Simulation summary

compound	symmetry	system	theory	remark	result
monoclinic DyMoO4Cl	#12	oxygen-site nitrogen (N_O), site 8j at 0.2 0.31 0.15	HSE06	4f levels left out	transition level above valence band (+1/-1) 1.53 eV; transition level below conduction band (+1/-1) 2.27 eV
cubic nickel disilicide	#225	-0.75% biaxial strain in the (110) plane	CHGNet 0.3.0 (machine-learned potential)	-	lowest optical phonon at the zone centre (negative if imaginary) -167.3 cm⁻¹
monoclinic MgCo2(PO4)2	#15	-	r²SCAN+U	-	net magnetic moment 0.23 μB per atom
orthorhombic TaW5	#65	-	r2SCAN	-	reflectance (450 nm) 52 %; reflectance (550 nm) 54 %; reflectance (633 nm) 57 %; reflectance (650 nm) 58 %
monoclinic Rb3Ni2PaO6	#12	-	r²SCAN+U	-	field gradient Vzz (Ni) -0.86 ×10²¹ V/m²; field gradient's asymmetry (Ni) 0.44; quadrupole coupling size (Ni) 3.38 MHz; highest NQR line (Ni) 1.74 MHz
tetragonal MgRhZn2	#139	-	r2SCAN	-	absorption of a small sphere in water (400 to 700 nm) 17 μm²/μm³; absorption of a small sphere in water (700 to 1350 nm) 7.3 μm²/μm³
tetragonal La2Ti2O5S2	#139	-	HSE06	-	calculated least direct gap 2.07 eV; calculated band gap with spin-orbit coupling 2.00 eV
hexagonal V3Rh5Pd	#193	-	r2SCAN	-	magnetisation 0.18 T; spin polarisation at Fermi level -1 %
triclinic K3Ge(OH)S3·H2O	#2	sulfur-site fluorine (F_S), site 2i at 0.16 0.89 0.74	r²SCAN with HSE06 band edges	-	transition level above valence band (+1/-1) 2.54 eV; transition level below conduction band (+1/-1) 1.73 eV
Ag2InAlSe4	I-4	-	HSE06 + spin-orbit coupling	-	undoped Seebeck coefficient with scattering by density of states (900 K) -858 μV/K
orthorhombic PrNiGe2	#63	-	r2SCAN	-	field gradient Vzz (Ni) 1.07 ×10²¹ V/m²; field gradient's asymmetry (Ni) 0.54; quadrupole coupling size (Ni) 4.18 MHz; highest NQR line (Ni) 2.19 MHz
C8H13N2O5P	Pc	-	r²SCAN+rVV10 shifted to the HSE06 gap	-	onset of direct absorption at 1 per μm 4.76 eV; calculated onset above band gap 0.35 eV; onset of direct absorption at 10 per μm 4.91 eV; direct absorption at 589 nm 0.00 per μm; efficiency of an ideal solar cell 0.5 μm thick by direct absorption 0.0 %
trigonal TlMnMoF6	#163	-	r²SCAN+U	-	electrons per atom (filled shells, Mo 4d) 3.9; band centre from the valence band top (filled shells, Mo 4d) -2.63 eV; electrons per atom (filled shells, F 2p) 5.6; band centre from the valence band top (filled shells, F 2p) -4.61 eV
trigonal NaLi2CeBi2	#164	-	r²SCAN+rVV10	-	formation energy -0.81 eV per atom
HfPtCuIn	F-43m	-	LDA	-	formation energy -0.60 eV per atom
monoclinic Ga2Sn2O3	#12	-	r²SCAN+rVV10	-	formation energy -1.47 eV per atom
CdBe4Te5	I-4m2	Si on Te's site	r²SCAN+rVV10, against HSE06's band edges	-	defect's acceptor level, above the valence-band top 1.00 eV; defect's deepest level, from the nearer band edge 1.00 eV
trigonal CsNaRhCl6	#149	-	r²SCAN+rVV10	-	formation energy -1.38 eV per atom
hexagonal BaRh2Mg3	#191	-	SevenNet-0 (machine-learned potential)	doubtful: it relaxed to a cell whose proportions differ from the given one's by over 8%	shear modulus (Hill average) 24.53 GPa; Young's modulus (Hill average) 65.18 GPa; elastic constant C11 81.22 GPa; elastic constant C12 40.74 GPa; elastic constant C13 61.58 GPa; elastic constant C33 102.3 GPa
orthorhombic NbFeCo	#74	-	r2SCAN	-	site moments (Nb) 0.19 μB; site moments (Fe) 2.68 μB; site moments (Co) 1.71 μB
hexagonal ScNi6Si4	#187	-	r2SCAN	-	shear modulus 78.5 GPa; Young's modulus 207 GPa; Poisson ratio 0.32; density 6.39 g/cm³; hydrostatic bulk modulus 192 GPa; universal anisotropy index 0.11
HfAs2O7	C2/c	-	r2SCAN	-	highest polar longitudinal frequency 1011 cm-1
KTaO3–KNbO3 heterointerface, pseudomorphic on KNbO3(001)	-	-	a dielectric-dependent hybrid + spin-orbit coupling	this method failed a lab check: barrier for electrons	electron barrier from the first layer into the second -0.661 eV
orthorhombic Y2Ni3Sn5	#36	-	r2SCAN	-	formation energy -0.48 eV per atom